First-principles data

CdZr3C2 (P63/mmc) by GGA-PBEsol => unit cell volume (Z = 2) 194.4 Å³
SrLuCuTeSe2 (Cmcm) by r2SCAN+rVV10 => unit cell volume 617.5 Å³, number of formula units Z 4
PdSiP2 (Ima2) by MACE-MPA-0 (machine-learned potential) => unit cell volume (Z = 8) 591.9 Å³
MgAl4 (P-3m1) by r2SCAN+rVV10 => unit cell volume (5 atoms) 85.20 Å³
TaTiC (Cm) by HISS => unit cell volume 236.9 Å³, number of formula units Z 6, volume per atom 13.16 Å³
YCoRuGe2 (I-4m2) by OFR2 => unit cell volume (Z = 2) 164.0 Å³
LiBH4 (P6_3) by r²SCAN => unit cell volume 98.16 Å³, number of atoms in the cell 12
Ba2La2SbAs (Cmcm) by WC => unit cell volume 836.8 Å³, number of atoms in the cell 24, volume per atom 34.87 Å³
BaNbP2O8 (C2/m) by r²SCAN => unit cell volume 350.7 Å³, number of formula units Z 2, volume per atom 14.61 Å³
Ba3V2O8 (R-3m) by optB88-vdW => unit cell volume (hexagonal axes, 39 atoms) 621.3 Å³
β-TaNO (P21/c) by MACE-MPA-0+D3(BJ) (machine-learned potential) => unit cell volume (12 atoms) 128.1 Å³, volume per atom 10.67 Å³
TiGeO4 (Cmmm) by r²SCAN => unit cell volume (12 atoms) 118.6 Å³